Computed values

Task: estimate the r²SCAN result for Na4P2O7 in P2_12_12_1, #19.
Answer: electron effective mass 0.55 m_e

Q: What does HSE06 give for ordered Al1.5Ga0.5Se3 in Cm, #8 ((001) biaxial strain, ε_∥ = +3%, ε_⊥ = 0)?
A: The electron effective mass is 0.28 m_e.

Q: What does r²SCAN give for LaClF2 in Cmcm, #63?
A: The electron effective mass is 31.00 m_e.

Q: What does r²SCAN give for LiIn3Sb2Te2 in P-4m2, #115?
A: The electron effective mass is 0.07 m_e.

Q: What does r²SCAN give for Mg3Hf2TiN6 in C2/m?
A: The electron effective mass is 0.50 m_e.

Q: What does r²SCAN give for LiBiPd2O4 in P4/nmm?
A: The electron effective mass is 0.48 m_e.

Q: What does r2SCAN+U give for Mn(HF2)2 in Fddd, #70?
A: The electron effective mass is 0.54 m_e.

Task: estimate the r²SCAN result for Zn2Cd4Se3Te3 in Cm.
Answer: electron effective mass 0.10 m_e

Q: What does r²SCAN give for CsTlPuO4 in Imma?
A: The electron effective mass is 4.20 m_e.

Task: estimate the HSE06+D3(BJ) result for C6H5FN2 in P-1, #2.
Answer: electron effective mass 4.87 m_e

Q: What does TASK give for Sr4PbO5 in I4/mmm, #139?
A: The electron effective mass is 0.26 m_e.

Task: estimate the r2SCAN+rVV10 result for K4Mg3Cl10 in I4/mmm.
Answer: electron effective mass 0.47 m_e

Q: What does r²SCAN give for caesium hydrogen sulphate in P2_1/c, #14?
A: The electron effective mass is 0.50 m_e.

Q: What does r²SCAN give for Ba3Al2(HPO3)6 in R-3, #148?
A: The electron effective mass is 1.50 m_e.

Task: estimate the HSE06 result for KPF6 in R-3 (+1.8% shear strain between [0001] and [11-20]).
Answer: electron effective mass 0.59 m_e

Q: What does PBEsol+D3(BJ) give for BeCu2Br4 in I-42m, #121?
A: The electron effective mass is 0.26 m_e.

Q: What does r²SCAN give for Li2Ti2Pt2GaAl in P-4m2, #115?
A: The electron effective mass is 0.91 m_e.

Task: estimate the r²SCAN result for FrCuF4 in P4/mbm, #127.
Answer: electron effective mass 2.30 m_e

Q: What does MS2 give for HgIn2Se2 in R-3m, #166?
A: The electron effective mass is 0.18 m_e.

Q: What does r2SCAN+U+rVV10 give for Tl5MnCl8 in Cmmm, #65?
A: The electron effective mass is 31.00 m_e.

Task: estimate the r2SCAN+rVV10 result for C10H12Nd2O14 in P-1.
Answer: electron effective mass 36.00 m_e

Task: estimate the r2SCAN+U+rVV10 result for cesium trichlorotitanate(III) in C2/m, #12.
Answer: electron effective mass 15.00 m_e

Task: estimate the r²SCAN result for CaGe2NbO7 in C2, #5.
Answer: electron effective mass 5.90 m_e

Q: What does r2SCAN+D3(BJ) give for AlPSiS in P3m1?
A: The electron effective mass is 0.52 m_e.

Task: estimate the rVV10 result for TiP2O6F2 in P-3m1 (remark: doubtful).
Answer: electron effective mass 1.41 m_e

Task: estimate the r2SCAN+D4 result for ZnPSeS2 in C2/m, #12.
Answer: electron effective mass 0.27 m_e

Task: estimate the r2SCAN+rVV10 result for Rb4Pa3US12 in Im-3m.
Answer: electron effective mass 7.30 m_e

Q: What does r2SCAN+rVV10 give for CaSb2Te4 in R-3m, #166?
A: The electron effective mass is 0.23 m_e.

Task: estimate the WC result for AuSb3O6 in P2/m (remark: doubtful).
Answer: electron effective mass 1.15 m_e

Task: estimate the GFN1-xTB (tight binding) result for ZrSi3C4 in R3m, #160.
Answer: electron effective mass 4.24 m_e

Q: What does r²SCAN give for Cd4MgS5 in I-4m2?
A: The electron effective mass is 0.19 m_e.

Q: What does LDA give for Mg3Cd2HgSe6 in P3m1?
A: The electron effective mass is 0.09 m_e.